{"formula": "ordered AgInTe₁.₅S₀.₅", "sg": "C2, no. 5", "case": "indium-on-silver antisite defect (InAg)", "xc": "r2SCAN+rVV10 with HSE06 band edges", "remark": "further charges may be stable", "trap level E_t − E_v (0/2+) [eV]": 0.84, "trap depth E_c − E_t (0/2+) [eV]": 0.22}
{"formula": "SrAu2S2", "sg": "I41/amd", "case": "P on S's site", "xc": "HSE06", "trap level E_t − E_v (0/+) [eV]": 0.38, "trap depth E_c − E_t (0/+) [eV]": 2.04, "trap level E_t − E_v (-/0) [eV]": 0.90, "trap depth E_c − E_t (-/0) [eV]": 1.53}
{"formula": "RbOH·H2O", "sg": "Cmc21", "case": "Cl on O's site, site 4a at 0 0.16 0.49", "xc": "HSE06", "trap level E_t − E_v (-/+) [eV]": 4.24, "trap depth E_c − E_t (-/+) [eV]": 1.90}
{"formula": "cuprous oxide (Cu₂O)", "sg": "Pn3̄m, no. 224", "case": "sodium on the copper site next to zinc on the copper site (NaCu–ZnCu)", "xc": "HSE06", "trap level E_t − E_v (0/+) [eV]": 1.38, "trap depth E_c − E_t (0/+) [eV]": 0.65, "trap level E_t − E_v (-/0) [eV]": 1.81, "trap depth E_c − E_t (-/0) [eV]": 0.22}
{"formula": "chalcopyrite zinc germanium arsenide", "sg": "I4̄2d, no. 122", "case": "antimony on the germanium site (SbGe)", "xc": "r2SCAN with HSE06 band edges", "remark": "further charges may be stable", "trap level E_t − E_v (0/+) [eV]": 1.03, "trap depth E_c − E_t (0/+) [eV]": 0.00}
{"formula": "alpha-alumina", "case": "calcium on the aluminum site next to zinc on the aluminum site (CaAl–ZnAl)", "xc": "HSE06", "trap level E_t − E_v (-/0) [eV]": 1.30, "trap depth E_c − E_t (-/0) [eV]": 6.80, "trap level E_t − E_v (2-/-) [eV]": 1.91, "trap depth E_c − E_t (2-/-) [eV]": 6.19}
{"formula": "calcium hafnium titanium oxide CaHfTi₂O₇", "sg": "P1̄, no. 2", "case": "hafnium-on-calcium antisite defect (HfCa), Wyckoff site 2i, x = 0.25, y = 0.5, z = 0.5", "xc": "HSE06", "remark": "further charges may be stable", "trap level E_t − E_v (+/2+) [eV]": 3.79, "trap depth E_c − E_t (+/2+) [eV]": 0.85}
{"formula": "Cd3 S2 Te1", "sg": "Fdd2, no. 43", "case": "interstitial sulfur (Sᵢ)", "xc": "r2SCAN+rVV10 with HSE06 band edges", "trap level E_t − E_v (0/+) [eV]": 0.20, "trap depth E_c − E_t (0/+) [eV]": 1.47}
{"formula": "A-lanthanum oxide", "case": "germanium on the lanthanum site next to nitrogen on the oxygen site (GeLa–NO)", "xc": "r2SCAN", "trap level E_t − E_v (2+/3+) [eV]": 1.04, "trap level E_t − E_v (0/2+) [eV]": 1.29}
{"formula": "β-silicon nitride", "sg": "P6₃/m, no. 176", "case": "aluminum on the silicon site (AlSi)", "xc": "DD-RSH-CAM", "remark": "further charges may be stable", "trap level E_t − E_v (-/0) [eV]": 1.41, "trap depth E_c − E_t (-/0) [eV]": 5.50}
{"formula": "N2 O2 Pt1", "sg": "R3̄m, no. 166", "case": "oxygen monovacancy (VO)", "xc": "HSE06", "trap level E_t − E_v (-/0) [eV]": 2.12, "trap depth E_c − E_t (-/0) [eV]": 1.23, "trap level E_t − E_v (2-/-) [eV]": 3.19, "trap depth E_c − E_t (2-/-) [eV]": 0.16}
{"formula": "Li8Nb2O9", "sg": "P-1", "case": "interstitial Li", "xc": "HSE06", "remark": "further charges may be stable", "trap level E_t − E_v (0/+) [eV]": 4.49, "trap depth E_c − E_t (0/+) [eV]": 0.45}